DFT results

r²SCAN gives BiGaO₃ in Cm a Fröhlich α (electrons) of 1.68, an e⁻ polaron binding energy of 93 meV, a polaron effective mass m*p (electron) of 0.53 m_0, a Fröhlich polaron coupling constant for holes of 2.89, a binding energy E_pol of a hole polaron of 162 meV and a polaronic hole mass of 2.2 m_0. r²SCAN predicts that fluoro-tremolite Ca₂Mg₅Si₈O₂₂F₂ has a Fröhlich α (electrons) of 2.21, an e⁻ polaron binding energy of 176 meV, a polaron effective mass m*p (electron) of 0.74 m_0, a Fröhlich polaron coupling constant for holes of 7.44 and an average longitudinal optical (LO) phonon energy of 77 meV. r²SCAN predicts that CaBiCuS₃ in P2₁/m has a Fröhlich α (electrons) of 1.74, an e⁻ polaron binding energy of 57 meV, a polaron effective mass m*p (electron) of 0.91 m_0, a Fröhlich polaron coupling constant for holes of 3.58, a binding energy E_pol of a hole polaron of 122 meV and an average longitudinal optical (LO) phonon energy of 32 meV. r2SCAN+rVV10 and r2SCAN gives KPb₂Br₅ in I4/mcm a Fröhlich α (electrons) of 4.06, an e⁻ polaron binding energy of 67 meV and an average longitudinal optical (LO) phonon energy of 16 meV. r²SCAN gives Ho₂Ti₂O₇ pyrochlore a Fröhlich α (electrons) of 2.48, an e⁻ polaron binding energy of 203 meV, a polaron effective mass m*p (electron) of 1.8 m_0 and an average longitudinal optical (LO) phonon energy of 79 meV. r²SCAN gives LiYb2Cl5 in C2/c a Fröhlich α (electrons) of 2.73, an e⁻ polaron binding energy of 72 meV, a polaron effective mass m*p (electron) of 0.66 m_0 and an average longitudinal optical (LO) phonon energy of 25 meV. r²SCAN predicts that 3R delafossite YCuO₂ has a Fröhlich α (electrons) of 1.63, an e⁻ polaron binding energy of 92 meV, a polaron effective mass m*p (electron) of 0.96 m_0 and an average longitudinal optical (LO) phonon energy of 55 meV. r²SCAN gives LaCu₂InO₄ in P3̄m1 a Fröhlich α (electrons) of 1.33, an e⁻ polaron binding energy of 64 meV, a polaron effective mass m*p (electron) of 0.65 m_0 and an average longitudinal optical (LO) phonon energy of 47 meV. r²SCAN predicts that B-type Sc₂O₃ has a Fröhlich α (electrons) of 3.70, an e⁻ polaron binding energy of 305 meV, a Fröhlich polaron coupling constant for holes of 3.19 and a binding energy E_pol of a hole polaron of 261 meV. r²SCAN predicts that K₄P₂S₆·4H₂O in P2₁/c has a Fröhlich α (electrons) of 3.45, an e⁻ polaron binding energy of 98 meV, a polaron effective mass m*p (electron) of 1.7 m_0, a Fröhlich polaron coupling constant for holes of 8.18 and an average longitudinal optical (LO) phonon energy of 27 meV. r²SCAN gives K₂YF₅ in Pnma a Fröhlich α (electrons) of 4.25, an e⁻ polaron binding energy of 200 meV, a polaron effective mass m*p (electron) of 1.6 m_0, a Fröhlich polaron coupling constant for holes of 20.4 and an average longitudinal optical (LO) phonon energy of 44 meV. r²SCAN predicts that Y₂Si₄CN₆ in P2₁/c has a Fröhlich α (electrons) of 2.86, an e⁻ polaron binding energy of 182 meV, a polaron effective mass m*p (electron) of 3.3 m_0 and an average longitudinal optical (LO) phonon energy of 61 meV. r²SCAN predicts that AgNO₃ in R3c has a Fröhlich α (electrons) of 6.00, a Fröhlich polaron coupling constant for holes of 11.7 and an average longitudinal optical (LO) phonon energy of 25 meV. r2SCAN+rVV10 and r2SCAN gives K₃WO(SH)S₃ in Pmn2₁ a Fröhlich α (electrons) of 4.91, an e⁻ polaron binding energy of 132 meV and an average longitudinal optical (LO) phonon energy of 25 meV. r²SCAN gives LaNbO4 in Cmc21 a Fröhlich α (electrons) of 4.14, an e⁻ polaron binding energy of 285 meV and an average longitudinal optical (LO) phonon energy of 66 meV. r²SCAN gives TmAl3(BO3)4 in R32 a Fröhlich α (electrons) of 5.43, an e⁻ polaron binding energy of 427 meV and an average longitudinal optical (LO) phonon energy of 71 meV.